Computed values

| crystal | space group | system | functional | remark | result |
|---|---|---|---|---|---|
| Bi2Ca2O5 | P21/c | Bi-site vacancy (V_Bi) | r2SCAN with HSE06 band edges | By its imaginary polar vibration the perfect crystal would distort at 0 K, and these numbers are for the undistorted form | unpaired electrons (charge -1) 0.00; unpaired electrons (charge -2) 1; unpaired electrons (charge -3) 0.00 |
| MgPdPt2O6 | Cmmm | Fe on Mg's site | r2SCAN with HSE06 band edges | - | unpaired electrons (charge +1) 5; unpaired electrons (charge 0) 4 |
| Nb2Li8O9 | P-1 | Li-site vacancy (V_Li), 2i site at (0.45, 0.12, 0.26) | r2SCAN with HSE06 band edges | - | unpaired electrons (charge +2) 1; unpaired electrons (charge +1) 0.00; unpaired electrons (charge 0) 1; unpaired electrons (charge -1) 0.00 |
| Y3TaO7 | C2221 | Ta on Y's site, site 8c at 0.23 0.27 0.26 | r2SCAN with HSE06 band edges | further charges may be stable | unpaired electrons (charge +2) 0.00; unpaired electrons (charge 0) 0.00; unpaired electrons (charge -3) 1; unpaired electrons (charge -4) 0.00 |
| GaAgSiS4 | I-4 | S-site vacancy (V_S) | r2SCAN with HSE06 band edges | - | unpaired electrons (charge +2) 0.00; unpaired electrons (charge 0) 0.00; unpaired electrons (charge -1) 1; unpaired electrons (charge -2) 0.00 |
| Cu2SrO4 | I41/a | Y at the Sr position (Y_Sr) | r2SCAN with HSE06 band edges | further charges may be stable | unpaired electrons (charge +1) 0.00; unpaired electrons (charge 0) 1 |
| Pd3CaBa2O6 | Fmmm | Co at the Pd position (Co_Pd), Wyckoff site 8g, x = 0.33, y = 0, z = 0 | r2SCAN with HSE06 band edges | further charges may be stable | unpaired electrons (charge +1) 2 |
| alpha-MoO3 | Pnma | interstitial Mo | r2SCAN+rVV10 with HSE06 band edges | further charges may be stable | unpaired electrons (charge +6) 0.00; unpaired electrons (charge +5) 1; unpaired electrons (charge +4) 0.00; unpaired electrons (charge +3) 1; unpaired electrons (charge +1) 1; unpaired electrons (charge 0) 0.00 |